DFT results

At the r2SCAN level, Zn₅In₂S₈ (P2) shows a formation energy of -0.9 eV per atom.

At the r2SCAN level, Y₈As₃PSe₄ (R3̄m) shows a formation energy of -2.0 eV per atom.

According to r2SCAN+rVV10, (H₃O)NO₃·2H₂O (P2₁2₁2₁) has a formation energy of -0.9 eV per atom.

At the LDA level, a 2D slab of GaAlSeS shows a formation energy of -0.7 eV per atom.